DFT results

ikunolite (Bi₄S₃) by r2SCAN+rVV10 => plasma frequency 1.61 eV, rms Fermi velocity 4.85 ×10⁵ m/s, resistivity times mean free path 97.5 ×10⁻¹⁶ Ω m², lowest plasma frequency 0.88 eV, highest plasma frequency 1.87 eV, resistivity times mean free path along best axis 72.7 ×10⁻¹⁶ Ω m²
SnY₄N₃ in P6₃/mmc by DFT (r2SCAN) => width of hyperbolic range 0.00 eV, mean interband ε2 from 800 to 2500 nm 24
cubic LaCd(100)/cubic carbon(100) stack by r2SCAN+rVV10 => shortest distance across 2.39 Å
ZnZr₈C₄ in I4/m by DFT (r2SCAN) => field gradient Vzz (Zn) 1.26 ×10²¹ V/m², field gradient's asymmetry (Zn) 0.00, quadrupole coupling size (Zn) 3.71 MHz, highest NQR line (Zn) 1.11 MHz, field gradient Vzz (C) 0.52 ×10²¹ V/m², field gradient's asymmetry (C) 0.03
BiGaIn in P2₁/m by r2SCAN+rVV10 => states at Fermi level with spin-orbit coupling 0.43 per eV per atom
zinc-blende AlAs, C–vacancy complex (CAs–VAl) by hybrid DFT (HSE06) (remark: C_As–v_Al can rearrange into a lower defect; shallow levels aren't counted) => lowest stable charge -3 e
monoclinic Ga₂O₃, Ge–Zn complex (GeGa–ZnGa) by DFT (r2SCAN) => transition level above valence band (+2/+1) -0.33 eV, transition level above valence band (+1/0) 0.08 eV
NiAl2O4 in I41/amd, Sb substituting for Al, 1 in 8 by DFT-PBEsol => lattice constant a 5.808 Å, lattice constant c 8.138 Å, mean distance from the doped site to its 6 nearest neighbours 2.015 Å, change in volume per atom 4.411 %
Ti₂NpBa₃O₉ in P-3m1 by r2SCAN+U => mean Bader charge (Ba) 1.58 e, mean Bader charge (Np) 2.45 e, mean Bader charge (Ti) 2.37 e, mean Bader charge (O) -1.32 e
In₂ZnHf₃ in P4/mmm by DFT (r2SCAN) => field gradient Vzz (Zn) -4.00 ×10²¹ V/m², field gradient's asymmetry (Zn) 0.00, quadrupole coupling size (Zn) 11.8 MHz, highest NQR line (Zn) 3.54 MHz, field gradient Vzz (In) -13.5 ×10²¹ V/m², field gradient's asymmetry (In) 0.00
Mg₆LaSr₅ in Immm by DFT (r2SCAN) => shear modulus 13.1 GPa, Young's modulus 32.8 GPa, Poisson ratio 0.26, density 2.78 g/cm³, hydrostatic bulk modulus 22.3 GPa, universal anisotropy index 2.2
Zn₄IrGd in F-43m by DFT (r2SCAN) => energy above hull 2 meV/atom, cohesive energy 3.28 eV/atom, density 10.92 g/cm³, formation energy with spin-orbit coupling -0.438 eV/atom